crystal & functional & total magnetic moment [μB/formula unit] \\
\hline
copper(I) bromide-IV & HSE06+D3 & 0.00 \\